[r²SCAN+rVV10] PrMg₂ (100) [Fd3̄m]/SrPd₂ (100) [Fd3̄m]: W_sep = 2.49 J m⁻², shortest nearest-neighbor distance across the interface = 2.57 Å, contact potential = -0.83 eV